DFT results

Task: estimate the PBEsol+DMFT result for hexagonal Sc6RuTe2 in P-62m (uniaxial strain ε = -1.5% along [1-100]).
Answer: electronic specific heat coefficient Cel/T 25.659 mJ/(mol K²)

Task: estimate the PBEsol+DMFT result for a 2D slab of monoclinic ZrVTe4 in P2/m (thickness 1 layer).
Answer: electronic specific heat coefficient Cel/T 43.716 mJ/(mol K²)

Q: What does PBEsol+DMFT give for cubic perovskite BaNbO3 (at p = 3 GPa)?
A: The electronic specific heat coefficient Cel/T is 4.275 mJ/(mol K²).

Q: What does PBEsol+DMFT give for tetragonal Zr4Sn4Fe2CoNi in P4?
A: The electronic specific heat coefficient Cel/T is 57.58 mJ/(mol K²).

Task: estimate the PBEsol+DMFT result for tetragonal BaYPdNiO5 in P4mm (at p = 7.5 GPa).
Answer: electronic specific heat coefficient Cel/T 14.913 mJ/(mol K²)

Task: estimate the PBEsol+DMFT result for orthorhombic Zr2TaNbGe2 in Immm ((001)-plane biaxial strain: -1.2%).
Answer: electronic specific heat coefficient Cel/T 6.678 mJ/(mol K²)

Q: What does PBEsol+DMFT give for cubic V3W5 in Im-3m?
A: The electronic specific heat coefficient Cel/T is 11.352 mJ/(mol K²).

Task: estimate the PBEsol+DMFT result for V4InC2Sb in P-6m2.
Answer: electronic specific heat coefficient Cel/T 18.136 mJ/(mol K²)

Task: estimate the PBEsol+DMFT result for BaRuAs in P4/nmm.
Answer: electronic specific heat coefficient Cel/T 5.790 mJ/(mol K²)

Q: What does PBEsol+DMFT give for tetragonal ZrPdHg2 in P4/mmm?
A: The electronic specific heat coefficient Cel/T is 8.500 mJ/(mol K²).

Q: What does PBEsol+DMFT give for orthorhombic NbVPt8 in Cmmm?
A: The electronic specific heat coefficient Cel/T is 26.36 mJ/(mol K²).

Q: What does PBEsol+DMFT give for hexagonal Mo2BSi in P63/mmc?
A: The electronic specific heat coefficient Cel/T is 4.252 mJ/(mol K²).

Q: What does PBEsol+DMFT give for trigonal MoZr2C3 in P3m1?
A: The electronic specific heat coefficient Cel/T is 10.896 mJ/(mol K²).

Q: What does PBEsol+DMFT give for tetragonal Co3GaAl2 in I4/mmm (I4/mmm ordering, 67% unlike pairs)?
A: The electronic specific heat coefficient Cel/T is 7.008 mJ/(mol K²).

Q: What does PBEsol+DMFT give for orthorhombic Mn5FeC2 in Pmn21?
A: The electronic specific heat coefficient Cel/T is 32.672 mJ/(mol K²).

Q: What does PBEsol+DMFT give for rhombohedral Nb2V3Al in R-3m?
A: The electronic specific heat coefficient Cel/T is 17.640 mJ/(mol K²).